With r²SCAN+rVV10, we obtain for cubic Ag(100) on top of cubic CsF(100) a minimum atom–atom distance between film and substrate of 2.94 Å and an interfacial dipole of 1.68 eV.

With r²SCAN+rVV10, we obtain for monoclinic NbTe2(20-1) on top of trigonal SnS2(0001) a minimum atom–atom distance between film and substrate of 3.71 Å and an interfacial dipole of -0.22 eV.

With r²SCAN+rVV10, we obtain for tetragonal TiAl(101) on top of orthorhombic ZrO2(210) a minimum atom–atom distance between film and substrate of 2.06 Å and an interfacial dipole of 1.19 eV.

With r²SCAN+rVV10, we obtain for Pm-3m TmTl(110) on P-3m1 SrZn2As2(0001) a minimum atom–atom distance between film and substrate of 2.67 Å and an interfacial dipole of -0.430 eV.